First-principles data

Task: estimate the MACE-MPA-0 (machine-learned potential) result for Mg3RhGa2 (space group Immm) (+2% uniaxial strain along [100]) (remark: doubtful: it relaxed to a cell whose proportions differ from the given one's by over 8%).
Answer: lowest optical-branch frequency at the BZ center (negative for an imaginary mode) 68.70 cm⁻¹

Task: estimate the r2SCAN meta-GGA result for Ba3HfTa4O15 (space group Pc).
Answer: principal EFG component Vzz at the Hf site -27.0 ×10²¹ V/m², asymmetry parameter of the electric field gradient at Hf 0.73, magnitude of e²qQ/h at the Hf site 2198 MHz and highest NQR transition frequency for Hf 444 MHz

Task: estimate the r2SCAN+rVV10 result for C20H22N2O10S2Zn (space group C2/m).
Answer: average QTAIM charge of N -1.34 e, average QTAIM charge of H 0.28 e, average QTAIM charge of Zn 1.41 e, average QTAIM charge of C 0.09 e, average QTAIM charge of O -1.35 e and average QTAIM charge of S 3.38 e

Task: estimate the r2SCAN+rVV10 result for BiInS2 (space group R-3m).
Answer: mean vibrational wavenumber of the Bi sublattice 68 cm⁻¹, mean vibrational wavenumber of the In sublattice 61 cm⁻¹ and mean vibrational wavenumber of the S sublattice 164 cm⁻¹

Q: What does r2SCAN meta-GGA give for FeCo2Ir (space group P4/mmm)?
A: The elastic stiffness constant C11 is 410 GPa, the elastic stiffness constant C12 is 81.1 GPa, the elastic stiffness constant C13 is 194 GPa, the elastic stiffness constant C33 is 293 GPa, the elastic stiffness constant C44 is 156 GPa and the elastic stiffness constant C66 is 21.4 GPa.

Q: What does r2SCAN meta-GGA give for ordered HfPtCuIn0.5Al0.5(0 0 1) surface (space group P-4m2)?
A: The surface formation energy is 1.87 J/m2.

Task: estimate the r2SCAN meta-GGA result for Zr4FeRh (space group I422).
Answer: N(EF) 0.98 per eV per atom

Q: What does r2SCAN+rVV10 give for K3Ag2Cl7 (space group I4/mmm)?
A: The spectral position of the reflectivity minimum is 390 nm and the reflectance at the dip is 1 %.